Calculated properties

DFT-r2SCAN predicts that PbPtS2 (P4bm, #100) has a formation energy of -0.50 eV per atom.
HSE06+D3 gives CsLiO (Pnma) a formation energy of -1.53 eV per atom.
r²SCAN+U gives Ba4CrF10 (P-1, #2) a formation energy of -3.85 eV per atom.
r²SCAN+rVV10 gives LiVMo3O12 (Pm) a formation energy of -2.19 eV per atom.